- HgBr2 (space group P-3m1), electrons: HSE06 + spin-orbit coupling max. power factor/τ (T = 300 K) 2.1 ×10¹⁰ W/(m K² s), max. power factor/τ (T = 600 K) 5.6 ×10¹⁰ W/(m K² s), max. power factor/τ (T = 900 K) 17 ×10¹⁰ W/(m K² s)
- HfZrS6 (space group Pm, no. 6), hole carriers: r2SCAN + spin-orbit coupling max. power factor/τ (T = 300 K) 15 ×10¹⁰ W/(m K² s), max. power factor/τ (T = 600 K) 36 ×10¹⁰ W/(m K² s), max. power factor/τ (T = 900 K) 54 ×10¹⁰ W/(m K² s)
- NdCdGa (space group P-62m), holes: r2SCAN + spin-orbit coupling (remark: The undoped crystal's own electrons and holes change the coefficient by 10 μV/K or more up to 10²⁰ per cm³ at 300 K, up to 10²¹ at 600 K and up to 10²¹ at 900 K, and the second set's often at heavier doping and lower temperature too. Those values, of which some even have their sign reversed, hang on the overlap, and on giving electrons and holes the same relaxation time. r2SCAN can close a real gap. In the DFT code and without spin-orbit coupling, HSE06 gives these bands no gap) max. power factor/τ (T = 300 K) 4.6 ×10¹⁰ W/(m K² s), max. power factor/τ (T = 600 K) 8.6 ×10¹⁰ W/(m K² s), max. power factor/τ (T = 900 K) 7.7 ×10¹⁰ W/(m K² s)
- Ta2PdSe2S4 (space group C2/m, no. 12), hole carriers: HSE06 + spin-orbit coupling max. power factor/τ (T = 300 K) 2.8 ×10¹⁰ W/(m K² s), max. power factor/τ (T = 600 K) 6.1 ×10¹⁰ W/(m K² s), max. power factor/τ (T = 900 K) 6.2 ×10¹⁰ W/(m K² s)
- GaAl2Te3 (space group C2/m, no. 12), free carriers (electrons): HSE06 + spin-orbit coupling max. power factor/τ (T = 300 K) 17 ×10¹⁰ W/(m K² s), max. power factor/τ (T = 600 K) 47 ×10¹⁰ W/(m K² s), max. power factor/τ (T = 900 K) 75 ×10¹⁰ W/(m K² s)
- SrGa2SiO6 (space group C2/c, no. 15), hole carriers: HSE06 + spin-orbit coupling max. power factor/τ (T = 300 K) 6.2 ×10¹⁰ W/(m K² s), max. power factor/τ (T = 600 K) 11 ×10¹⁰ W/(m K² s), max. power factor/τ (T = 900 K) 13 ×10¹⁰ W/(m K² s)
- CuGaGeS4 (space group I-4, no. 82), free carriers (electrons): HSE06 + spin-orbit coupling largest ratio of power factor to scattering time at 600 K with a thermopower of at least 100 μV/K in magnitude 22 ×10¹⁰ W/(m K² s)
- PbFCl-type bismuth(III) oxybromide, free carriers (electrons): r2SCAN + spin-orbit coupling max. power factor/τ (T = 300 K) 4.4 ×10¹⁰ W/(m K² s), max. power factor/τ (T = 600 K) 14 ×10¹⁰ W/(m K² s), max. power factor/τ (T = 900 K) 23 ×10¹⁰ W/(m K² s)
- GaAlSb2 (space group I-42d), electrons: r2SCAN + spin-orbit coupling (remark: The undoped crystal's own electrons and holes change the coefficient by 10 μV/K or more up to 10¹⁸ per cm³ at 900 K, and the second set's often at heavier doping and lower temperature too. Those values hang on the gap, and on giving electrons and holes the same relaxation time. r2SCAN usually makes a gap too narrow. HSE06 gives these bands a gap of 1.23 eV) largest ratio of power factor to scattering time at 300 K with a thermopower of at least 100 μV/K in magnitude 22 ×10¹⁰ W/(m K² s)
- SrF4 (space group C2/m, no. 12), free carriers (electrons): r2SCAN + spin-orbit coupling (remark: The electrons are so heavy that they may hop rather than move in bands, which the calculation assumes) max. power factor/τ (T = 300 K) 28 ×10¹⁰ W/(m K² s), max. power factor/τ (T = 600 K) 21 ×10¹⁰ W/(m K² s), max. power factor/τ (T = 900 K) 16 ×10¹⁰ W/(m K² s)
- V2Te2O9 (space group Fdd2, no. 43), free carriers (electrons): r2SCAN + spin-orbit coupling (remark: The electrons are so heavy that they may hop rather than move in bands, which the calculation assumes) max. power factor/τ (T = 300 K) 6.1 ×10¹⁰ W/(m K² s), max. power factor/τ (T = 600 K) 7.5 ×10¹⁰ W/(m K² s), max. power factor/τ (T = 900 K) 7.3 ×10¹⁰ W/(m K² s)
- Cd2TeSe (space group I-42d), electrons: r2SCAN + spin-orbit coupling max. power factor/τ (T = 300 K) 1.2 ×10¹⁰ W/(m K² s), max. power factor/τ (T = 600 K) 3.2 ×10¹⁰ W/(m K² s), max. power factor/τ (T = 900 K) 5.8 ×10¹⁰ W/(m K² s)
- AuAlTe2 (space group Pccm), holes: r2SCAN + spin-orbit coupling max. power factor/τ (T = 300 K) 7.7 ×10¹⁰ W/(m K² s), max. power factor/τ (T = 600 K) 21 ×10¹⁰ W/(m K² s), max. power factor/τ (T = 900 K) 34 ×10¹⁰ W/(m K² s)
- PtSnS (space group Pca21), electrons: HSE06 + spin-orbit coupling max. power factor/τ (T = 300 K) 9.9 ×10¹⁰ W/(m K² s), max. power factor/τ (T = 600 K) 32 ×10¹⁰ W/(m K² s), max. power factor/τ (T = 900 K) 60 ×10¹⁰ W/(m K² s)
- MgSnSb2 (space group I-42d, no. 122), free carriers (electrons): r2SCAN + spin-orbit coupling (remark: The undoped crystal's own electrons and holes change the coefficient by 10 μV/K or more up to 10¹⁸ per cm³ at 900 K, and the second set's often at heavier doping and lower temperature too. Those values hang on the gap, and on giving electrons and holes the same relaxation time. r2SCAN usually makes a gap too narrow. HSE06 gives these bands a gap of 0.85 eV) largest ratio of power factor to scattering time at 300 K with a thermopower of at least 100 μV/K in magnitude 11 ×10¹⁰ W/(m K² s)
- Be2Si2AsP3 (space group C2, no. 5), free carriers (electrons): HSE06 + spin-orbit coupling largest ratio of power factor to scattering time at 300 K with a thermopower of at least 100 μV/K in magnitude 5.3 ×10¹⁰ W/(m K² s), largest ratio of power factor to scattering time at 600 K with a thermopower of at least 100 μV/K in magnitude 23 ×10¹⁰ W/(m K² s), largest ratio of power factor to scattering time at 900 K with a thermopower of at least 100 μV/K in magnitude 52 ×10¹⁰ W/(m K² s)
- LaBiOSe2 (space group P4/nmm), holes: r2SCAN + spin-orbit coupling (remark: The undoped crystal's own electrons and holes change the coefficient by 10 μV/K or more up to 10¹⁹ per cm³ at 600 K and up to 10²⁰ at 900 K, and the second set's often at heavier doping and lower temperature too. Those values, of which some even have their sign reversed, hang on the gap, and on giving electrons and holes the same relaxation time. r2SCAN usually makes a gap too narrow. HSE06 gives these bands a gap of 0.44 eV) max. power factor/τ (T = 300 K) 12 ×10¹⁰ W/(m K² s), max. power factor/τ (T = 600 K) 34 ×10¹⁰ W/(m K² s), max. power factor/τ (T = 900 K) 56 ×10¹⁰ W/(m K² s)
- Sn3GeTe4 (space group R3m, no. 160), free carriers (electrons): r2SCAN + spin-orbit coupling (remark: The undoped crystal's own electrons and holes change the coefficient by 10 μV/K or more up to 10¹⁸ per cm³ at 300 K, up to 10¹⁹ at 600 K and up to 10²⁰ at 900 K, and the second set's often at heavier doping and lower temperature too. Those values, of which some even have their sign reversed, hang on the gap, and on giving electrons and holes the same relaxation time. r2SCAN usually makes a gap too narrow. HSE06 gives these bands a gap of 0.17 eV) largest ratio of power factor to scattering time at 300 K with a thermopower of at least 100 μV/K in magnitude 6.0 ×10¹⁰ W/(m K² s)
- Ca3Al2Ge2 (space group Immm), electrons: r2SCAN + spin-orbit coupling (remark: The undoped crystal's own electrons and holes change the coefficient by 10 μV/K or more up to 10²¹ per cm³ at 300 K, up to 10²¹ at 600 K and up to 10²¹ at 900 K, and the second set's often at heavier doping and lower temperature too. Those values, of which some even have their sign reversed, hang on the overlap, and on giving electrons and holes the same relaxation time. r2SCAN can close a real gap. HSE06 gives these bands no gap) max. power factor/τ (T = 900 K) 0.19 ×10¹⁰ W/(m K² s)
- Bi4Ti3O12 (space group Cc), holes: r2SCAN + spin-orbit coupling (remark: The holes are so heavy that they may hop rather than move in bands, which the calculation assumes) max. power factor/τ (T = 300 K) 7.0 ×10¹⁰ W/(m K² s), max. power factor/τ (T = 600 K) 9.9 ×10¹⁰ W/(m K² s), max. power factor/τ (T = 900 K) 11 ×10¹⁰ W/(m K² s)
- CaPdTeO6 (space group P-31c), holes: r2SCAN + spin-orbit coupling (remark: The holes are so heavy that they may hop rather than move in bands, which the calculation assumes) max. power factor/τ (T = 600 K) 18 ×10¹⁰ W/(m K² s), max. power factor/τ (T = 900 K) 18 ×10¹⁰ W/(m K² s)
- BiMg2InO6 (space group R3, no. 146), free carriers (electrons): r2SCAN + spin-orbit coupling max. power factor/τ (T = 300 K) 2.4 ×10¹⁰ W/(m K² s), max. power factor/τ (T = 600 K) 6.4 ×10¹⁰ W/(m K² s), max. power factor/τ (T = 900 K) 11 ×10¹⁰ W/(m K² s)
- α-gallium mononitride, free carriers (electrons): r2SCAN + spin-orbit coupling max. power factor/τ (T = 300 K) 1.7 ×10¹⁰ W/(m K² s), max. power factor/τ (T = 600 K) 4.8 ×10¹⁰ W/(m K² s), max. power factor/τ (T = 900 K) 8.6 ×10¹⁰ W/(m K² s)
- β-hafnium oxyphosphate, free carriers (electrons): HSE06 + spin-orbit coupling max. power factor/τ (T = 300 K) 19 ×10¹⁰ W/(m K² s), max. power factor/τ (T = 600 K) 28 ×10¹⁰ W/(m K² s), max. power factor/τ (T = 900 K) 28 ×10¹⁰ W/(m K² s)
- Nb2Ru3Ge2 (space group R3m, no. 160), hole carriers: HSE06 + spin-orbit coupling max. power factor/τ (T = 300 K) 13 ×10¹⁰ W/(m K² s), max. power factor/τ (T = 600 K) 34 ×10¹⁰ W/(m K² s), max. power factor/τ (T = 900 K) 64 ×10¹⁰ W/(m K² s)
- β-MoO3 (space group P21/c), holes: r2SCAN + spin-orbit coupling max. power factor/τ (T = 300 K) 30 ×10¹⁰ W/(m K² s), max. power factor/τ (T = 600 K) 51 ×10¹⁰ W/(m K² s), max. power factor/τ (T = 900 K) 62 ×10¹⁰ W/(m K² s)
- Sr2CaTeO6 (space group P21/c, no. 14), hole carriers: HSE06 + spin-orbit coupling (remark: The holes are so heavy that they may hop rather than move in bands, which the calculation assumes) max. power factor/τ (T = 300 K) 13 ×10¹⁰ W/(m K² s), max. power factor/τ (T = 600 K) 15 ×10¹⁰ W/(m K² s), max. power factor/τ (T = 900 K) 17 ×10¹⁰ W/(m K² s)
- CsBePO4 (space group Pnma), electrons: r2SCAN + spin-orbit coupling max. power factor/τ (T = 300 K) 2.9 ×10¹⁰ W/(m K² s), max. power factor/τ (T = 600 K) 7.9 ×10¹⁰ W/(m K² s), max. power factor/τ (T = 900 K) 14 ×10¹⁰ W/(m K² s)
- Li2MgPb (space group Fm-3m, no. 225), hole carriers: r2SCAN + spin-orbit coupling (remark: The undoped crystal's own electrons and holes change the coefficient by 10 μV/K or more up to 10²¹ per cm³ at 300 K, up to 10²¹ at 600 K and up to 10²¹ at 900 K, and the second set's often at heavier doping and lower temperature too. Those values hang on the overlap, and on giving electrons and holes the same relaxation time. r2SCAN can close a real gap. HSE06 gives these bands no gap) max. power factor/τ (T = 300 K) 0.22 ×10¹⁰ W/(m K² s), max. power factor/τ (T = 600 K) 0.51 ×10¹⁰ W/(m K² s), max. power factor/τ (T = 900 K) 0.81 ×10¹⁰ W/(m K² s)
- half-Heusler lithium zinc antimonide, free carriers (electrons): r2SCAN + spin-orbit coupling (remark: The undoped crystal's own electrons and holes change the coefficient by 10 μV/K or more up to 10¹⁸ per cm³ at 900 K, and the second set's often at heavier doping and lower temperature too. Those values hang on the gap, and on giving electrons and holes the same relaxation time. r2SCAN usually makes a gap too narrow. HSE06 gives these bands a gap of 1.17 eV) largest ratio of power factor to scattering time at 300 K with a thermopower of at least 100 μV/K in magnitude 32 ×10¹⁰ W/(m K² s)
- lanthanum gallium oxide (space group I4/mcm, no. 140), hole carriers: r2SCAN + spin-orbit coupling max. power factor/τ (T = 300 K) 44 ×10¹⁰ W/(m K² s), max. power factor/τ (T = 600 K) 72 ×10¹⁰ W/(m K² s), max. power factor/τ (T = 900 K) 86 ×10¹⁰ W/(m K² s)
- TlAs2O6 (space group P-31m), electrons: HSE06 + spin-orbit coupling max. power factor/τ (T = 300 K) 2.2 ×10¹⁰ W/(m K² s), max. power factor/τ (T = 600 K) 5.8 ×10¹⁰ W/(m K² s), max. power factor/τ (T = 900 K) 9.8 ×10¹⁰ W/(m K² s)